Calculated properties

## AlBiMg$_6$ (space group Amm2)
DFT-r2SCAN results
energy above the convex hull: 117 meV atom⁻¹
cohesive energy E$_c$: 2.01 eV atom⁻¹
D(E$_F$): 0.33 per eV per atom
unrenormalised electronic heat capacity coefficient: 6.16 mJ/(mol K²)
D$_{calc}$: 3.50 g/cc
spin-orbit-corrected formation energy per atom: 0.022 eV atom⁻¹

## Cu$_2$LaPt$_3$ (space group P6/mmm)
DFT-r2SCAN results
energy above the convex hull: 0.0 meV atom⁻¹
cohesive energy E$_c$: 5.54 eV atom⁻¹
D(E$_F$): 0.43 per eV per atom
unrenormalised electronic heat capacity coefficient: 6.12 mJ/(mol K²)
D$_{calc}$: 13.59 g/cc
spin-orbit-corrected formation energy per atom: -0.731 eV atom⁻¹

## CoGaSc (space group P$\bar{6}$2m)
DFT-r2SCAN results
energy above the convex hull: 77 meV atom⁻¹
cohesive energy E$_c$: 4.30 eV atom⁻¹
D(E$_F$): 0.58 per eV per atom
unrenormalised electronic heat capacity coefficient: 4.08 mJ/(mol K²)
D$_{calc}$: 6.23 g/cc

## LaOTl (space group P4/nmm)
DFT-r2SCAN results
energy above the convex hull: 0.0 meV atom⁻¹
cohesive energy E$_c$: 5.21 eV atom⁻¹
D(E$_F$): 0.43 per eV per atom
unrenormalised electronic heat capacity coefficient: 3.00 mJ/(mol K²)
D$_{calc}$: 8.30 g/cc
spin-orbit-corrected formation energy per atom: -2.293 eV atom⁻¹

## Fe$_2$GaY$_6$ (space group Immm)
DFT-r2SCAN results
energy above the convex hull: 67 meV atom⁻¹
cohesive energy E$_c$: 4.22 eV atom⁻¹
D(E$_F$): 0.70 per eV per atom
unrenormalised electronic heat capacity coefficient: 14.76 mJ/(mol K²)
D$_{calc}$: 5.17 g/cc

## Ni$_7$P$_2$Sn (space group I4/mmm)
DFT-r2SCAN results
energy above the convex hull: 6 meV atom⁻¹
cohesive energy E$_c$: 4.67 eV atom⁻¹
D(E$_F$): 0.58 per eV per atom
unrenormalised electronic heat capacity coefficient: 13.7 mJ/(mol K²)
D$_{calc}$: 8.17 g/cc
spin-orbit-corrected formation energy per atom: -0.404 eV atom⁻¹

## Al$_2$MnMo (space group P4mm)
DFT-r2SCAN results
energy above the convex hull: 182 meV atom⁻¹
cohesive energy E$_c$: 4.15 eV atom⁻¹
D(E$_F$): 0.31 per eV per atom
unrenormalised electronic heat capacity coefficient: 2.92 mJ/(mol K²)
D$_{calc}$: 6.26 g/cc

## Sb4Te3 (space group R-3m)
r²SCAN+rVV10 results
energy above the convex hull: 6 meV atom⁻¹
cohesive energy E$_c$: 2.76 eV atom⁻¹
D(E$_F$): 0.03 per eV per atom
unrenormalised electronic heat capacity coefficient: 0.49 mJ/(mol K²)
D$_{calc}$: 6.41 g/cc
spin-orbit-corrected formation energy per atom: -0.080 eV atom⁻¹

## Au$_3$Ba$_6$Ge (space group P2$_1$/m)
DFT-r2SCAN results
energy above the convex hull: 62 meV atom⁻¹
cohesive energy E$_c$: 3.25 eV atom⁻¹
D(E$_F$): 0.66 per eV per atom
unrenormalised electronic heat capacity coefficient: 15.7 mJ/(mol K²)
D$_{calc}$: 6.00 g/cc
spin-orbit-corrected formation energy per atom: -0.611 eV atom⁻¹

## Ru$_2$ScTa (space group Fm$\bar{3}$m)
DFT-r2SCAN results
energy above the convex hull: 0.0 meV atom⁻¹
cohesive energy E$_c$: 6.82 eV atom⁻¹
D(E$_F$): 0.10 per eV per atom
unrenormalised electronic heat capacity coefficient: 0.92 mJ/(mol K²)
D$_{calc}$: 11.22 g/cc
spin-orbit-corrected formation energy per atom: -0.683 eV atom⁻¹

## IrRuSnZn (space group F$\bar{4}$3m)
DFT-r2SCAN results
energy above the convex hull: 38 meV atom⁻¹
cohesive energy E$_c$: 4.73 eV atom⁻¹
D(E$_F$): 0.26 per eV per atom
unrenormalised electronic heat capacity coefficient: 2.40 mJ/(mol K²)
D$_{calc}$: 13.21 g/cc
spin-orbit-corrected formation energy per atom: -0.172 eV atom⁻¹

## Al$_9$Ba$_2$Ir$_3$ (space group C2/c)
DFT-r2SCAN results
energy above the convex hull: 76 meV atom⁻¹
cohesive energy E$_c$: 4.74 eV atom⁻¹
D(E$_F$): 0.34 per eV per atom
unrenormalised electronic heat capacity coefficient: 11.3 mJ/(mol K²)
D$_{calc}$: 6.95 g/cc
spin-orbit-corrected formation energy per atom: -0.606 eV atom⁻¹

## CoMg$_2$Sn (space group P6$_3$/mmc)
DFT-r2SCAN results
energy above the convex hull: 164 meV atom⁻¹
cohesive energy E$_c$: 2.88 eV atom⁻¹
D(E$_F$): 0.46 per eV per atom
unrenormalised electronic heat capacity coefficient: 4.36 mJ/(mol K²)
D$_{calc}$: 5.16 g/cc
spin-orbit-corrected formation energy per atom: -0.032 eV atom⁻¹

## YMgSi3 (space group Cmcm)
DFT-r2SCAN results
energy above the convex hull: 122 meV atom⁻¹
cohesive energy E$_c$: 4.29 eV atom⁻¹
D(E$_F$): 0.41 per eV per atom
unrenormalised electronic heat capacity coefficient: 4.80 mJ/(mol K²)
D$_{calc}$: 3.44 g/cc

## Ag8Zn (space group I4/mmm)
DFT-r2SCAN results
energy above the convex hull: 8 meV atom⁻¹
cohesive energy E$_c$: 2.72 eV atom⁻¹
D(E$_F$): 0.27 per eV per atom
unrenormalised electronic heat capacity coefficient: 5.85 mJ/(mol K²)
D$_{calc}$: 10.13 g/cc

## P$_2$SSc$_3$ (space group Immm)
DFT-r2SCAN results
energy above the convex hull: 0.0 meV atom⁻¹
cohesive energy E$_c$: 5.53 eV atom⁻¹
D(E$_F$): 0.27 per eV per atom
unrenormalised electronic heat capacity coefficient: 3.78 mJ/(mol K²)
D$_{calc}$: 3.44 g/cc

## AuGa$_2$Zr$_2$ (space group P4/mbm)
DFT-r2SCAN results
energy above the convex hull: 5 meV atom⁻¹
cohesive energy E$_c$: 4.79 eV atom⁻¹
D(E$_F$): 0.29 per eV per atom
unrenormalised electronic heat capacity coefficient: 3.35 mJ/(mol K²)
D$_{calc}$: 9.37 g/cc
spin-orbit-corrected formation energy per atom: -0.711 eV atom⁻¹

## La6CSe3S2 (space group C2/m)
r²SCAN+rVV10 results
energy above the convex hull: 0.0 meV atom⁻¹
cohesive energy E$_c$: 5.97 eV atom⁻¹
D(E$_F$): 0.40 per eV per atom
unrenormalised electronic heat capacity coefficient: 11.4 mJ/(mol K²)
D$_{calc}$: 6.09 g/cc

## AuGeMg$_2$ (space group Pmmn)
DFT-r2SCAN results
energy above the convex hull: 117 meV atom⁻¹
cohesive energy E$_c$: 3.00 eV atom⁻¹
D(E$_F$): 0.25 per eV per atom
unrenormalised electronic heat capacity coefficient: 2.32 mJ/(mol K²)
D$_{calc}$: 7.34 g/cc
spin-orbit-corrected formation energy per atom: -0.324 eV atom⁻¹

## Ba3Al11 (space group Immm)
DFT-r2SCAN results
energy above the convex hull: 127 meV atom⁻¹
cohesive energy E$_c$: 3.41 eV atom⁻¹
D(E$_F$): 0.43 per eV per atom
unrenormalised electronic heat capacity coefficient: 14.3 mJ/(mol K²)
D$_{calc}$: 3.56 g/cc

## B$_2$Mn$_3$Zr (space group P6/mmm)
DFT-r2SCAN results
energy above the convex hull: 152 meV atom⁻¹
cohesive energy E$_c$: 5.01 eV atom⁻¹
D(E$_F$): 0.42 per eV per atom
unrenormalised electronic heat capacity coefficient: 6.00 mJ/(mol K²)
D$_{calc}$: 6.76 g/cc

## RhSi2 (space group Cmce)
DFT-r2SCAN results
energy above the convex hull: 80 meV atom⁻¹
cohesive energy E$_c$: 5.42 eV atom⁻¹
D(E$_F$): 0.19 per eV per atom
unrenormalised electronic heat capacity coefficient: 1.32 mJ/(mol K²)
D$_{calc}$: 6.10 g/cc

## Y2Mg3Ni2 (space group C2/m)
DFT-r2SCAN results
energy above the convex hull: 19 meV atom⁻¹
cohesive energy E$_c$: 3.47 eV atom⁻¹
D(E$_F$): 0.61 per eV per atom
unrenormalised electronic heat capacity coefficient: 10.08 mJ/(mol K²)
D$_{calc}$: 4.18 g/cc

## Y4RuSe2 (space group Cmcm)
r²SCAN+rVV10 results
energy above the convex hull: 75 meV atom⁻¹
cohesive energy E$_c$: 5.45 eV atom⁻¹
D(E$_F$): 0.61 per eV per atom
unrenormalised electronic heat capacity coefficient: 10.01 mJ/(mol K²)
D$_{calc}$: 5.78 g/cc